1. Ra₂PtPuO₆ (Fm3̄m, #225): r2SCAN shifted to the HSE06 gap n∞ 2.33, ε∞ 5.41, refractive index at 589 nm 2.44, Abbe number 11, photon energy hν at the 1 per micron onset of direct absorption 2.78 eV, theoretical onset–gap separation (E_onset − E_gap) 0.07 eV
2. C₄H₁₁NO₄ (Pca2₁, #29): r2SCAN+rVV10 shifted to the HSE06 gap n∞ 1.55, ε∞ 2.41, refractive index at 589 nm 1.56, optical birefringence (λ → ∞) 0.079, optical birefringence at 589 nm 0.083, Abbe number 72
3. Tl₂HgNp₃O₁₂ (C2/m, #12): r2SCAN shifted to the HSE06 gap n∞ 2.14, ε∞ 4.58, refractive index at 589 nm 2.23, optical birefringence (λ → ∞) 0.091, optical birefringence at 589 nm 0.137, photon energy hν at the 1 per micron onset of direct absorption 3.25 eV
4. Cs₂Mn₃Cl₈ (C2/m, #12): r2SCAN+U+rVV10 shifted to the HSE06 gap n∞ 1.68, ε∞ 2.83, refractive index at 589 nm 1.71, optical birefringence (λ → ∞) 0.007, optical birefringence at 589 nm 0.008, Abbe number 42